formula  symmetry  functional  remark  result
ScInC3N6  R3c  MACE-MPA-0 (machine-learned potential)  -  unit cell volume (hexagonal axes) 938.8 Å³; number of atoms in the cell 66
Na4BaP2  R-3m  PBEsol  -  conventional cell volume (hexagonal axes, Z = 3) 520.5 Å³
Sr4MgIn3  R-3m  r²SCAN  -  conventional cell volume (hexagonal axes) 815.1 Å³; number of atoms in the cell 24
CsMoTeO6  Imma  PBE  -  cell volume V 582.8 Å³; number of formula units Z 4
Li4SrBi2  C2/m  LDA  -  unit cell volume (Z = 2) 321.4 Å³; volume per atom 22.96 Å³
TaVCN  P4/mmm  r²SCAN  -  cell volume 39.89 Å³; number of formula units Z 1
BaPbTeSe  R3m  RPBE  -  unit cell volume (hexagonal axes, Z = 3) 459.3 Å³
V3In  Pm-3n  vdW-DF-C09  -  volume of the conventional unit cell (Z = 2) 119.8 Å³; volume per atom 14.98 Å³
NaGeP  P63mc  PBEsol  -  unit cell volume (Z = 2) 128.3 Å³
BaCaF4  I41/amd  r2SCAN+U  -  volume of the unit cell 395.5 Å³; number of formula units Z 4
Sr2Pd4ZnSn3  P-4m2  r²SCAN  -  cell volume V 225.1 Å³; number of formula units Z 1
NiAs-type CrSe  P63/mmc  r²SCAN  not the ground state  unit-cell volume (Z = 2) 77.00 Å³